Simulation summary

Q: What does SCAN give for Br3 Cl1 Cs2 Ge1 (space group Immm)?
A: The computed direct band gap is 1.517 eV.